First-principles data

When Ag(111) on CaMoO4(112) (scheelite structure) is calculated with r2SCAN+rVV10 with HSE06 band edges, the barrier height Φ_Bn is 0.78 eV.